Computed values

RbTl(BF4)2 (R-3m, rhombohedral) by r2SCAN => energy above the convex hull 11 meV atom⁻¹, atomization energy per atom 4.89 eV/atom, ρ_calc 4.10 g/cm^3, ΔHf (incl. SOC) -3.015 eV/atom
K2Ca2BiP (P4mm, tetragonal) by r²SCAN+rVV10 => energy above the convex hull 50 meV atom⁻¹, atomization energy per atom 2.95 eV/atom, ρ_calc 3.13 g/cm^3, ΔHf (incl. SOC) -0.883 eV/atom
C4H16In2N2S7Sb2 (C2/c, monoclinic) by r²SCAN+rVV10 => energy above the convex hull 47 meV atom⁻¹, atomization energy per atom 3.67 eV/atom, ρ_calc 2.80 g/cm^3, ΔHf (incl. SOC) -0.332 eV/atom
LiYb(CO3)2 (C2/c, monoclinic) by r2SCAN => energy above the convex hull 0.0 meV atom⁻¹, atomization energy per atom 5.76 eV/atom, ρ_calc 4.95 g/cm^3, ΔHf (incl. SOC) -2.180 eV/atom